First-principles data

formula & symmetry & system & method & result \\
\hline
Rb3BiSc2Se6 & C2/m & - & HSE06 hybrid DFT & calculated direct band gap 3.20 eV; calculated E$_{gap}$ with SO coupling 2.51 eV; calculated E$_g$^dir (with SOC) 2.54 eV \\
Ag3BiF6 & P21/c & - & r2SCAN meta-GGA & pressure coefficient of the band gap dE_g/dP 13.4 meV/GPa; calculated V(dE_g/dV) -0.50 eV; incompressibility K 37.4 GPa \\
V$_2$BiYO$_8$ & I-4m2 & hole-type charge carriers & r²SCAN with spin–orbit coupling & absolute Seebeck coefficient S(T = 900 K) at doping level N = 1e+18 cm⁻³ 733 μV K⁻¹; absolute Seebeck coefficient S(T = 900 K) at doping level N = 1e+19 cm⁻³ 534 μV K⁻¹; absolute Seebeck coefficient S(T = 900 K) at doping level N = 1e+20 cm⁻³ 337 μV K⁻¹; absolute Seebeck coefficient S(T = 900 K) at doping level N = 1e+21 cm⁻³ 148 μV K⁻¹ \\
auric oxide & Fdd2 & point defect N$_{\mathrm{O}}$, site 16b, x/a = 0.02, y/b = 0.33, z/c = 0.13 & r²SCAN with HSE06 band edges & N$_{unpaired}$ (q = 0) 1; N$_{unpaired}$ (q = -1) 0.00 \\